DFT results

According to DFT-r2SCAN, trigonal Ni<sub>4</sub>Ta<sub>2</sub>O<sub>9</sub> (P-3c1, #165) has a formation energy of -2.08 eV/atom.